Al2PuZn2 in I4/mmm was studied in GGA-PBE, where its theoretical density equals 7.51 g/cm3, its E_compound − E_competing phases equals 24 meV atom⁻¹, its atomization energy per atom equals 2.72 eV per atom and its DOS at EF equals 1.66 per eV per atom.